Calculated properties

r2SCAN run on Pd6Cu5Ge, (010) film, about 13 Å thick (on the ordered crystal's own axes), with Ni for the outermost Cu (remark: doubtful) finished: work function = 4.8 eV
the bands' velocities (r2SCAN, with PBEsol's spin-orbit correction) run on HfZr12Al3 (P4/mmm) finished: plasma energy in r2SCAN = 2.75 eV
r2SCAN run on LiNb₃O₈ (lithium triniobate) (P2₁/c) (remark: doubtful) finished: hole mass (harmonic mean over directions) = 2.289 m_e
HSE06 run on Mg3BiN (Pm-3m) finished: calculated band gap = 1.3 eV
r2SCAN run on La₃Y₂In (P1̄) finished: elastic constant (C24) = -0.5 GPa, elastic constant (C25) = 1.4 GPa, elastic constant (C26) = -3.5 GPa, elastic constant (C34) = -3.2 GPa, elastic constant (C35) = 0.1 GPa, elastic constant (C36) = 1.7 GPa
r2SCAN+U run on Mn₂GeO₄ (manganese orthogermanate) (Pnma) finished: largest atomic moment = 4.26 μB, magnetisation = 0.00 T, lead of parallel spins over the best other order = -21 meV per magnetic atom
PBEsol run on MgAu2ZnGa (P3m1) finished: lowest optical phonon at the zone centre (negative if imaginary) = 60.99 cm⁻¹
r2SCAN run on Co₃Ni (P6₃/mmc) finished: unscreened plasma energy of free electrons = 6.41 eV, least unscreened plasma energy over polarisations = 6.29 eV, plasmonic quality −ε1/ε2 at 633 nm = 0.34, sunlight absorbed by an opaque piece = 31 %, daylight through a 10 nm film = 12 %, width of hyperbolic range = 0.00 eV
r2SCAN run on Y2RuAuAl4 (Amm2) finished: colour CIELAB (L*) = 77, colour CIELAB (a*) = 1, colour CIELAB (b*) = 3, colour CIELAB (C*) = 3
r2SCAN + spin-orbit coupling run on Nb₂Co₃Rh₃ (Pmmm) finished: orbital moments (spins along b, Nb) = -0.007 μB
r2SCAN run on hexagonal tricobalt nitride, (101̄0) facet, outermost layer Co₂N, subsurface 2 Co finished: mean surface energy = 1.81 J/m², mean tensile surface stress averaged over directions = 2.0 N/m
r2SCAN+rVV10 run on Be₂C (beryllium carbide) (Fm3̄m) finished: shear modulus = 244 GPa, Young's modulus = 526 GPa [experiment: Young's modulus = 313.81 GPa (293 K)]
r2SCAN run on ZrTi4Ir (C2/m) finished: elastic constant (C11) = 232 GPa, elastic constant (C12) = 89.4 GPa, elastic constant (C13) = 82.3 GPa, elastic constant (C22) = 214 GPa, elastic constant (C23) = 105 GPa, elastic constant (C33) = 215 GPa
r2SCAN+U run on CsVOF₃ (Pbam) finished: isochoric specific heat at 298 K = 0.485 J/(g K)
r2SCAN run on Hf₃ZrO (Cm) finished: calculated band gap with spin-orbit coupling = 0.00 eV
HSE06 run on Pt₂Sc₂O₇ (Fd3̄m), O 1s core level finished: binding energy from the valence band top = 527.39 eV